| Formula | Space group | Case | observed | Method | Calculated energy gap [eV] |
|---|---|---|---|---|---|
| AlSnF5 | P2_1 | - | - | HSE06 | 5.5 |
| AgBaTeF | P4/nmm | - | - | HSE06 | 2.4 |
| β-cristobalite silica | I-42d | ε_biax = -3% in the (110) plane | unstrained SiO2 (phase not stated): band gap 9.0 eV (300 K) | HSE06@PBE | 8.0 |
| Nb5Pt3 | C2 | - | - | r2SCAN | 0.0 |
| lithium niobite (LiNbO2) | - | ε_biax = +1% in the (11-20) plane | - | HSE06@PBE | 2.3 |
| irarsite (IrAsS) | P2_13 | - | - | HSE06 | 2.5 |
| MgTiO2(OH)2 | Pm | - | - | r2SCAN | 3.6 |
| LiCoBeH6 | F-43m | - | - | r2SCAN | 2.8 |
| KYTe2 | R-3m | fixed KLaTe2 cell | - | LAK | 2.1 |
| PbSbF9 | C2/c | - | - | HSE06 | 4.4 |
| MgSnO2 | P-4m2 | on the lattice of MgZnO2 | - | LDA | 0.0 |
| Zr3Si3N8 | R3 | - | - | TASK | 3.4 |